HfSnTiN3 in I4mm; r2SCAN; density of states within about 0.2 eV of the Fermi level: 0.344 states/eV per atom; Drude plasma energy (mean over directions): 5.891 eV; Drude plasma energy (in the basal plane): 7.046 eV; Drude plasma energy (along c): 2.194 eV; resistivity times mean free path, ρλ (mean over directions): 10.02 10⁻¹⁶ Ω m²; resistivity times mean free path, ρλ (in the basal plane): 7.002 10⁻¹⁶ Ω m²
orthorhombic Al2CuCo in Cmme, no. 67, biaxially strained by -1.5% in the (001) plane; RPBE; density of states within about 0.2 eV of the Fermi level: 0.107 states/eV per atom
cubic Ti2WTa in F-43m, no. 216, using the TaWMo2 cell parameters; r2SCAN; density of states within about 0.2 eV of the Fermi level: 1.028 states/eV per atom; mean Fermi velocity: 4.547 10⁵ m/s; spin polarisation near the Fermi level: 18.31 %; largest spin moment on one atom: 0.942 μB
hexagonal lanthanum monotelluride in P63/mmc, no. 194; LDA (VWN); density of states within about 0.2 eV of the Fermi level: 0.765 states/eV per atom